{"compound": "Y5NiAu4", "space_group": "P4/mmm, no. 123", "method": "r²SCAN", "energy above hull [meV/atom]": 55, "cohesive energy [eV/atom]": 4.68, "states at Fermi level [per eV per atom]": 0.57, "unenhanced Sommerfeld coefficient [mJ/(mol K²)]": 13.4, "density [g/cm³]": 9.62, "formation energy with spin-orbit coupling [eV/atom]": -0.809}
{"compound": "Ce2BiON", "space_group": "I-4m2, no. 119", "method": "r²SCAN", "energy above hull [meV/atom]": 0.0, "cohesive energy [eV/atom]": 5.75, "states at Fermi level [per eV per atom]": 0.45, "unenhanced Sommerfeld coefficient [mJ/(mol K²)]": 5.30, "density [g/cm³]": 8.09, "formation energy with spin-orbit coupling [eV/atom]": -2.194}
{"compound": "MnFePt2", "space_group": "Cmmm, no. 65", "method": "r²SCAN", "energy above hull [meV/atom]": 33, "cohesive energy [eV/atom]": 5.33, "states at Fermi level [per eV per atom]": 0.51, "unenhanced Sommerfeld coefficient [mJ/(mol K²)]": 4.76, "density [g/cm³]": 14.54, "formation energy with spin-orbit coupling [eV/atom]": -0.499}
{"compound": "SrPtGe", "space_group": "P-6m2, no. 187", "method": "r²SCAN", "energy above hull [meV/atom]": 85, "cohesive energy [eV/atom]": 4.70, "states at Fermi level [per eV per atom]": 0.72, "unenhanced Sommerfeld coefficient [mJ/(mol K²)]": 5.07, "density [g/cm³]": 8.15, "formation energy with spin-orbit coupling [eV/atom]": -0.892}